DFT results

1. Ga₅CuS₈ in P4̄2m, #111: r2SCAN meta-GGA unit cell volume 288.5 Å³, number of formula units Z 1
2. PtMg in P2₁3, #198: SevenNet-l3i5 (machine-learned potential) conventional cell volume 132.0 Å³, number of formula units Z 4
3. SC16 aluminium arsenide: DFT (PBE) unit-cell volume 346.3 Å³, number of formula units Z 8
4. In5N2As2Sb in R3m: HISS volume of the unit cell (hexagonal axes) 701.6 Å³, number of atoms in the cell 30
5. NiCuCa₂Ge₂ in P4̄m2, #115: DFT (PBEsol) unit cell volume (6 atoms) 114.0 Å³
6. TiNbN₂ in Pmc2₁, #26: r2SCAN meta-GGA unit-cell volume 82.33 Å³, number of formula units Z 2
7. bcc strontium: CHGNet 0.3.0 (machine-learned potential) unit-cell volume 108.0 Å³, number of atoms in the cell 2
8. Al₂GaSb₃ in P3m1, #156: PET-OMAD-S+D3(BJ) (machine-learned potential) cell volume 167.8 Å³, number of atoms in the cell 6
9. Ga₂AlTl₃Se₅Te in Cm, #8: r2SCAN+D4 unit cell volume 693.1 Å³, number of atoms in the cell 24
10. Zn₂Rh₃Sb in P3̄m1, #164: r2SCAN meta-GGA conventional cell volume 87.04 Å³, number of formula units Z 1
11. Ga₂Au₂HfMg₂ in R3̄m, #166: DFT (PBEsol) unit cell volume (hexagonal axes) 383.9 Å³, number of atoms in the cell 21
12. RuNiPtAl in F-43m: r2SCAN meta-GGA conventional cell volume (16 atoms) 216.4 Å³